DFT results

Within r2SCAN+rVV10, FrPdPo (C2/m, #12) is found to have a real part of the dielectric function at 633 nm of 4.7 and an imaginary part of the dielectric function at 633 nm of 1.9.
Within DFT-r2SCAN, Ti5Te (Cmmm) is found to have a logarithmic volume derivative of the magnetic moment of 2.54 and a modulus of hydrostatic compression of 107 GPa.
ordered Ba0.5Sr1.5Ge (Pmc21, #26) was studied in DFT-r2SCAN, where its specific heat at constant volume at 298 K equals 0.269 kJ/(kg K).
Within DFT-r2SCAN, V5Mo (P-3m1, #164) is found to have a Bader volume averaged over V sites of 12.6 Å^3 and a Bader volume averaged over Mo sites of 19.6 Å^3.
Within revTPSS, Fe2CoPt2Ni3 (Pmmm, #47) (external pressure of 8 GPa) is found to have a total magnetic moment per atom of 1.32 Bohr magnetons per atom.
ZnNb2B6 (P6/mmm, #191) was studied in DFT-r2SCAN, where its crystal density equals 6.381 g/cm³, its mean nearest-neighbour (NN) spacing equals 1.990 Å, its unit cell dimension a equals 5.310 Å, its c lattice constant equals 3.368 Å and its ⟨d⟩ from the Zn site to its 12 NNs equals 2.439 Å.
Within DFT-r2SCAN, HfPtGa2 (Cmcm, #63) is found to have a hafnium 5d density of states at the Fermi energy per eV per hafnium atom of 0.63, a platinum 5d density of states at the Fermi energy per eV per platinum atom of 0.19, a gallium 4s density of states at the Fermi energy per eV per gallium atom of 0.018 and a gallium 4p density of states at the Fermi energy per eV per gallium atom of 0.14.
Within DFT-r2SCAN, AuInS2 (R-3m, #166) is found to have a C11 of 81.1 GPa, a C12 of 36.7 GPa, a C13 of 54.9 GPa, a C33 of 251 GPa, a C44 of 5.4 GPa and a C14 of 6.3 GPa.